Computed values

- K<sub>2</sub>AlH<sub>5</sub> in #123: HSE06 energy of formation -0.27 eV per atom
- LiPbF<sub>3</sub> in #167: r2SCAN+rVV10 energy of formation -2.83 eV per atom
- CaAu12Pb3Bi2 in P3m1: r2SCAN energy of formation -0.17 eV per atom
- normal spinel Al<sub>2</sub>MgO<sub>4</sub>: PBE energy of formation -2.99 eV per atom [experiment: formation enthalpy = -3.3876 eV/atom (spinel, 298 K)]
- MoVC in #156: optB86b-vdW energy of formation -0.36 eV per atom
- Mn<sub>5</sub>Ir<sub>3</sub>N in #123: r2SCAN energy of formation -0.45 eV per atom
- ZrSeS in #10: r2SCAN+rVV10 energy of formation -1.64 eV per atom
- HgCd<sub>2</sub> in #42: r2SCAN+rVV10 energy of formation 0.01 eV per atom
- CsYZnSe<sub>3</sub> in #63: r2SCAN energy of formation -1.67 eV per atom
- MgHgCd2Te4 in C2: r2SCAN+rVV10 energy of formation -0.45 eV per atom
- K<sub>2</sub>SrBe<sub>2</sub>F<sub>8</sub> in #166: r2SCAN energy of formation -3.60 eV per atom
- YScAlN<sub>3</sub> in #156: PW91 energy of formation -1.50 eV per atom
- LaAcCl6 in P21/m: r2SCAN+rVV10 energy of formation -2.91 eV per atom
- Ti2CS in P63/mmc: PBEsol energy of formation -1.40 eV per atom
- LaSmSb in I4/mmm: r2SCAN energy of formation -1.05 eV per atom
- RbK(BF4)F in P3m1, no. 156: PBEsol energy of formation -2.91 eV per atom
- CaWO<sub>4</sub> in #141: HSE06 energy of formation -2.63 eV per atom [experiment: CaWO4 (scheelite, I41/a): formation enthalpy = -1645.2 kJ/mol (298.15 K)]
- InTaO<sub>3</sub> in #148: r2SCAN+rVV10 energy of formation -2.44 eV per atom
- NaFeS<sub>2</sub> in #61: r2SCAN energy of formation -0.91 eV per atom
- PbBiTeI<sub>3</sub> in #156: vdW-DF3-opt2 energy of formation -0.48 eV per atom
- InGa4AsP4 in Imm2: HSE06 energy of formation -0.46 eV per atom
- Li<sub>5</sub>Ta<sub>5</sub>W<sub>3</sub>O<sub>24</sub> in #146: r2SCAN energy of formation -2.73 eV per atom
- LiCuNbO<sub>4</sub> in #15: r2SCAN+D4 energy of formation -2.16 eV per atom
- CaSnTeO<sub>6</sub> in #149: r2SCAN energy of formation -1.95 eV per atom
- Cs<sub>2</sub>Cu<sub>2</sub>TiSe<sub>4</sub> in #132: r2SCAN energy of formation -1.14 eV per atom
- RbNaTl<sub>2</sub>OBr<sub>2</sub> in #44: rev-vdW-DF2 energy of formation -1.10 eV per atom
- VOF<sub>2</sub> in #43: r2SCAN energy of formation -2.96 eV per atom
- PoTeSe in #160: r2SCAN+rVV10 energy of formation -0.07 eV per atom
- Hf<sub>3</sub>Ni<sub>2</sub> in #127: r2SCAN energy of formation -0.35 eV per atom
- NaBaCuO3 in Cmcm: r2SCAN+rVV10 energy of formation -1.70 eV per atom
- VWC in #31: revPBE (remark: doubtful: it includes the strain energy of another functional's geometry) energy of formation -0.35 eV per atom
- Li2(NH2)Br in Pmmn: HSE06+D3 energy of formation -0.94 eV per atom